Computed values

At the r2SCAN+rVV10 level, Sr6N2Te3 (I4/mmm) (600 K) shows a lattice thermal conductivity of 1.1 W/(m K), an isotopically pure lattice thermal conductivity of 1.1 W/(m K), a lattice thermal conductivity in 100 nm grains of 0.97 W/(m K), a lattice thermal diffusivity of 0.82 mm²/s, an isochoric heat capacity of 1.34 MJ/(m³ K) and a heat capacity weighted anharmonic linewidth percent of frequency of 6.0.
At the r2SCAN+rVV10 level, Sr3BiAs (Pmmn) (300 K) shows a lattice thermal conductivity (a) of 0.71 W/(m K), a lattice thermal conductivity (b) of 0.66 W/(m K) and a lattice thermal conductivity (c) of 0.50 W/(m K).
At the r²SCAN level, BaCa2Y6O12 (P-6) (at 600 K) shows a lattice thermal conductivity (a) of 1.5 W/(m K), a lattice thermal conductivity (b) of 1.5 W/(m K) and a lattice thermal conductivity (c) of 3.0 W/(m K).
According to r²SCAN, LaYV2O8 (I-4m2) (600 K) has a lattice thermal conductivity (a) of 2.6 W/(m K), a lattice thermal conductivity (b) of 2.6 W/(m K) and a lattice thermal conductivity (c) of 3.4 W/(m K).
According to r²SCAN, LiBeSb (P63mc) (at 300 K) has a lattice thermal conductivity of 9.4 W/(m K), an isotopically pure lattice thermal conductivity of 9.6 W/(m K), a lattice thermal conductivity in 100 nm grains of 6.1 W/(m K), a lattice thermal diffusivity of 4.5 mm²/s, an isochoric heat capacity of 2.09 MJ/(m³ K) and a heat capacity weighted anharmonic linewidth percent of frequency of 2.2.
At the r2SCAN+rVV10 level, K2SrCeSe4 (P2/m) (300 K) shows a lattice thermal conductivity of 3.3 W/(m K), an isotopically pure lattice thermal conductivity of 3.3 W/(m K), a lattice thermal conductivity in 100 nm grains of 2.6 W/(m K), a lattice thermal diffusivity of 2.5 mm²/s, an isochoric heat capacity of 1.30 MJ/(m³ K) and a heat capacity weighted anharmonic linewidth percent of frequency of 1.3.
At the r²SCAN level, KNaTeO3·3H2O (P31c) (300 K) shows a lattice thermal conductivity of 1.4 W/(m K), an isotopically pure lattice thermal conductivity of 1.4 W/(m K), a lattice thermal conductivity in 100 nm grains of 1.3 W/(m K) and an isochoric heat capacity of 2.27 MJ/(m³ K).
At the r2SCAN+U level, perovskite PrCrO3 (600 K) shows a lattice thermal conductivity (a) of 3.7 W/(m K), a lattice thermal conductivity (b) of 3.8 W/(m K) and a lattice thermal conductivity (c) of 4.1 W/(m K).
At the r2SCAN+rVV10 level, CeBiOS2 (P4/nmm) (at 300 K) (remark: metallic, and in good metals electrons carry most of the heat; the lattice part leaves out scattering by electrons, so may be too high) shows a lattice thermal conductivity (a) of 4.2 W/(m K), a lattice thermal conductivity (b) of 4.2 W/(m K) and a lattice thermal conductivity (c) of 0.68 W/(m K).
At the r2SCAN+rVV10 level, Cu4ZrTe4 (I-42m) (300 K) shows a lattice thermal conductivity of 3.5 W/(m K), an isotopically pure lattice thermal conductivity of 3.5 W/(m K), a lattice thermal conductivity in 100 nm grains of 2.0 W/(m K), a lattice thermal diffusivity of 2.1 mm²/s, an isochoric heat capacity of 1.63 MJ/(m³ K) and a heat capacity weighted anharmonic linewidth percent of frequency of 2.3.
According to r²SCAN, CrB-type NiB (600 K) (remark: metallic, and in good metals electrons carry most of the heat; by r2SCAN, their part is 75 W/(m K) at 300 K; the lattice part leaves out scattering by electrons, so may be too high) has a lattice thermal conductivity (a) of 8.9 W/(m K), a lattice thermal conductivity (b) of 9.4 W/(m K) and a lattice thermal conductivity (c) of 12 W/(m K).
At the r²SCAN level, NaReO4 (I41/a) (at 300 K) shows a lattice thermal conductivity of 0.90 W/(m K), a lattice thermal conductivity in 100 nm grains of 0.84 W/(m K), a lattice thermal diffusivity of 0.40 mm²/s and an isochoric heat capacity of 2.27 MJ/(m³ K).
According to r²SCAN, CaAu2F8 (I422) (600 K) has a lattice thermal conductivity of 1.3 W/(m K), an isotopically pure lattice thermal conductivity of 1.3 W/(m K), a lattice thermal conductivity in 100 nm grains of 1.1 W/(m K), a lattice thermal diffusivity of 0.50 mm²/s, an isochoric heat capacity of 2.61 MJ/(m³ K) and a heat capacity weighted anharmonic linewidth percent of frequency of 7.1.
At the r²SCAN level, Ba2Cu(BO3)2 (C2/m) (at 300 K) shows a lattice thermal conductivity of 3.4 W/(m K), an isotopically pure lattice thermal conductivity of 3.4 W/(m K), a lattice thermal conductivity in 100 nm grains of 2.7 W/(m K), a lattice thermal diffusivity of 1.6 mm²/s, an isochoric heat capacity of 2.12 MJ/(m³ K) and a heat capacity weighted anharmonic linewidth percent of frequency of 2.8.
At the r²SCAN level, NaScGe2O6 (C2/c) (at 300 K) shows a lattice thermal conductivity (a) of 2.4 W/(m K), a lattice thermal conductivity (b) of 2.6 W/(m K) and a lattice thermal conductivity (c) of 3.9 W/(m K).
According to r²SCAN, FePSe (P21/c) (300 K) has a lattice thermal conductivity of 30 W/(m K), an isotopically pure lattice thermal conductivity of 33 W/(m K), a lattice thermal conductivity in 100 nm grains of 16 W/(m K), a lattice thermal diffusivity of 12 mm²/s, an isochoric heat capacity of 2.47 MJ/(m³ K) and a heat capacity weighted anharmonic linewidth percent of frequency of 0.20.